{"formula": "Mg2Fe3In intermetallic", "sg": "R-3m, #166", "xc": "BLYP", "remark": "another spin order may be lower", "magnetic moment [μB per formula unit]": 6.62}
{"formula": "potassium cobalt oxide KCo3O6", "sg": "C2/m, #12", "xc": "r2SCAN meta-GGA", "magnetic moment [μB per formula unit]": 0.00}
{"formula": "KNaNi2F6", "sg": "Pmc21", "xc": "r2SCAN meta-GGA", "magnetic moment [μB per formula unit]": 0.00}
{"formula": "Zr3CP", "sg": "Cmcm", "xc": "r2SCAN meta-GGA", "magnetic moment [μB per formula unit]": 0.00}
{"formula": "Sc2NiP2", "sg": "P63/mmc", "xc": "r2SCAN meta-GGA", "magnetic moment [μB per formula unit]": 0.00}
{"formula": "Zr4CuAl7 intermetallic", "sg": "P-3m1, #164", "xc": "r2SCAN meta-GGA", "magnetic moment [μB per formula unit]": 1.02}
{"formula": "cubic perovskite CsMnF3", "xc": "r2SCAN meta-GGA", "magnetic moment [μB per formula unit]": 0.00}
{"formula": "potassium thorium platinum antimonide KThPt2Sb2", "sg": "P-3m1, #164", "xc": "r2SCAN meta-GGA", "magnetic moment [μB per formula unit]": 0.00}
{"formula": "Ni2FeClBr5", "sg": "P3m1", "xc": "r2SCAN meta-GGA", "remark": "another spin order may be lower", "magnetic moment [μB per formula unit]": 8.00}
{"formula": "tungsten rhenium boride WRe2B", "sg": "Cmcm, #63", "xc": "r2SCAN meta-GGA", "magnetic moment [μB per formula unit]": 0.00}
{"formula": "Sc6In2N", "sg": "Fm-3m", "xc": "r2SCAN+rVV10", "remark": "the magnetic order is undecided", "magnetic moment [μB per formula unit]": 2.12}
{"formula": "LiSr2Mg2GaN4", "sg": "P21/m, #11", "xc": "r2SCAN meta-GGA", "magnetic moment [μB per formula unit]": 0.00}